DFT results

PdIBr (#19)
functional: r2SCAN
total spin moment: 0.00 μB per formula unit

TlAg2MoBr8 (P-1)
functional: r2SCAN+U+rVV10
total spin moment: 0.00 μB per formula unit

NaGe2N3 (#36)
functional: r2SCAN
total spin moment: 0.00 μB per formula unit

InSbNi2O6 (#146)
functional: PBEsol
total spin moment: 0.00 μB per formula unit

Cr2BaAs2 (#139)
functional: r2SCAN
total spin moment: 0.00 μB per formula unit

CoSeS (P213)
functional: r2SCAN
total spin moment: 1.00 μB per formula unit

V3CrNa3S8 (#160)
functional: r2SCAN
total spin moment: 8.00 μB per formula unit

Y3GaS2 (Cmcm)
functional: r2SCAN+rVV10
total spin moment: 0.00 μB per formula unit

GaTlTe2 (#140)
functional: r2SCANh
total spin moment: 0.00 μB per formula unit

PbNi9Fe2 (#123)
functional: HSE06
remark: another spin order may be lower
total spin moment: 13.38 μB per formula unit

IrSrRbH6 (#216)
functional: r2SCAN
total spin moment: 0.00 μB per formula unit

AgBa2P (#166)
functional: r2SCAN+rVV10
total spin moment: 0.00 μB per formula unit